DFT results

At the PBEsol level, VAlB (vanadium aluminum boride) (space group Cmcm, #63) shows an average volume per atom of 11 Å^3/atom.
At the r²SCAN level, TaTiNbN3 (tantalum titanium niobium nitride) (space group I4mm, #107) (using the HfTiNbN3 cell parameters) shows a mean nearest-neighbour distance of 2.174 angstrom and an average Ta-site bond length (6 nearest neighbors) of 2.208 angstrom.
According to phonons alone in r2SCAN, at 300 K, Heusler LuPd2In (space group Fm-3m) has an electron λ_mfp(300 K) of 7.3 nm.
At the PBEsol level, silver bismuth telluride (AgBiTe2) (space group P3m1, #156) shows a crystal density of 7.47 g/cm³. Measurements on AgBiTe2 (phase not stated) find a density of 8.14 g/cm³ (X-ray density).
According to GW (G0W0 from PBE), rock-salt sodium fluoride (pressurized to 1.5 GPa) has a calculated VBM–CBM gap of 10.9 eV. Experiment gives NaF (Fm-3m) at ambient pressure a band gap of 11.0 eV.
According to r2SCAN+rVV10, MgAu2SnSe4 (magnesium gold tin selenide) (space group I-4, #82) has an average volume per atom of 27 Å^3/atom.
According to PBE, TbBi2O4Br (space group P4/mmm, #123) (remark: 4f moments left out) has a magnetization M of 0.0 μB per atom.
At the a learned potential, on a structure that the potential relaxed and DFT didn't level, YTcH3 (yttrium technetium hydride) (space group Pm-3m, #221) shows a volume after relaxation with a machine-learning interatomic potential instead of DFT of 9.58 Å^3/atom, a formation energy from a machine-learning potential on its own relaxed structure without DFT relaxation of -0.374 eV per atom and a ΔE_MLIP vs. competing phases (MLIP-relaxed, not DFT-relaxed) of 174 meV per atom.
According to PBE, SnGeSiN4 (space group Pm) (+5.4% shear strain between [010] and [001]) has a calculated VBM–CBM gap of 1.5 eV.
According to r2SCAN+rVV10, SrCa2SnS4 (strontium calcium tin sulfide) (space group P2/m, #10) has a wavenumber of the most intense Raman band in the region above 50 cm⁻¹ of 265 cm^-1, a Raman efficiency of the most intense line above 50 cm⁻¹ of 163.5 10⁻⁹ per cm and steradian, a total Raman dS/dΩ (non-LO modes with ω > 50 cm⁻¹) of 593.8 10⁻⁹ per cm and steradian, an area fraction of the most intense Raman band among all bands above 50 cm⁻¹ (excluding longitudinal modes) of 28 % and a maximum zone-center phonon frequency without the nonanalytic correction of 265 cm^-1.
According to PBEsol, the Ta-W-Cu compound TaWCu2 (space group Fm-3m, #225) has a lowest q = 0 optical phonon frequency ν_opt (minus sign if imaginary) of 108.7 cm^-1.
At the r²SCAN level, U2B2C (space group R-3m) shows a bulk modulus of 188 GPa.
At the r²SCAN level, the La-Tc-Ag compound La13Tc2Ag4 (space group Immm, #71) (non-spin-polarized) shows a crystal density of 6.70 g/cm³, a crystal binding energy relative to isolated atoms of 4.04 eV per atom and a DOS(E_F) of 0.991 per eV per atom.
According to r2SCAN+rVV10, (SCl2)(Br2) (space group Pmmn) has a crystal density of 2.97 g/cm³, an energy relative to competing phases of 45 meV per atom and a crystal binding energy relative to isolated atoms of 1.88 eV per atom.
At the LDA level, the Sc-Au-Sn compound ScAuSn (space group P63/mmc, #194) (remark: doubtful: it includes the strain energy of another functional's geometry) shows a formation energy of -0.7 eV per atom.
At the HSE06 level, orthorhombic BaCu2S2 shows a calculated VBM–CBM gap of 2.1 eV. Experiment gives it a band gap of 2.3 eV (α).